| Formula | Space group | Theory | Free-carrier plasma energy without interband screening [eV] | Minimum principal-axis bare plasma energy ħω_p,min [eV] | Lowest plasmon frequency [eV] | Plasmonic figure of merit −ε′/ε″ at 633 nm | Solar absorptance αs (opaque) [%] | Daylight transmission at 10 nm thickness [%] |
|---|---|---|---|---|---|---|---|---|
| RhYCa | I4mm | r²SCAN+rVV10 | 3.39 | 3.27 | 11.19 | 0.51 | 43 | 42 |